{"compound": "Mo3LiK3Se5", "space_group": "P-1", "system": "V_Se^0 defect", "method": "r²SCAN", "total magnetic moment change ΔM upon vacancy formation [Bohr magnetons]": 0.00}
{"compound": "Ti7ZrBa8O24", "space_group": "I4mm", "system": "V_Ti^0 defect", "method": "r²SCAN", "total magnetic moment change ΔM upon vacancy formation [Bohr magnetons]": 2}
{"compound": "Li4TaNb3O12", "space_group": "R3", "system": "neutral O vacancy", "method": "HSE", "total magnetic moment change ΔM upon vacancy formation [Bohr magnetons]": 0.00}
{"compound": "Ga4HgAs4Se", "space_group": "R3m", "system": "V_Se^0 defect", "method": "r2SCAN+rVV10", "total magnetic moment change ΔM upon vacancy formation [Bohr magnetons]": 0.00}